r2SCAN with HSE06 band edges gives a carbon-for-oxygen substitution in Zn<sub>2</sub>AlO<sub>2</sub>N in Cmc2<sub>1</sub> (chemical potentials set by the host's decomposition products) (remark: further charges may be stable) an energy of formation for net charge -2 with the electron chemical potential at the VBM of 10.53 eV.
MS0 predicts that Al<sub>3</sub>B<sub>2</sub>As<sub>5</sub> in R3m (under biaxial strain of +1.2% in the (10-10) plane) has an average volume per atom of 19.6 A^3/atom.
DFT (r2SCAN) gives Mn<sub>5</sub>Ru in C2/m a max. atomic-sphere spin moment m<sub>s</sub> of 3.73 μ_B.
DFT (r2SCAN) gives Nd<sub>3</sub>Co<sub>2</sub>B<sub>2</sub>N<sub>3</sub> in I4/mmm a ΔH<sub>f</sub> of -1.12 eV/atom.
DFT (r2SCAN) gives MnIn<sub>2</sub>PuO<sub>8</sub> in Cmmm a magnetic polarization J of 0.40 T.
DFT (r2SCAN) predicts that Th<sub>2</sub>ScAl<sub>3</sub> in P6<sub>3</sub>/mmc has a computed E<sub>g</sub> (with SOC) of 0.00 eV.
DFT (r2SCAN) predicts that MgPb<sub>3</sub>Sn<sub>2</sub>S<sub>6</sub> in P3m1 (using the MgPb<sub>3</sub>Sn<sub>2</sub>Se<sub>6</sub> cell parameters) has a frequency of the lowest Γ-point optical mode (negative values denote imaginary frequencies) of -32.88 cm-1.
DFT (PBEsol) gives Nb<sub>2</sub>GaC MAX phase (under biaxial strain of +0.8% in the (10-10) plane) a frequency of the lowest Γ-point optical mode (negative values denote imaginary frequencies) of 80.71 cm-1.